formula; symmetry; functional; result
SrCo2In5; Immm, No. 71; r2SCAN meta-GGA; bulk modulus 57 GPa
ScRu2Si; Fm-3m; r2SCAN meta-GGA; "colour CIELAB (L*) 74; colour CIELAB (a*) -9; colour CIELAB (b*) 5; colour CIELAB (C*) 10"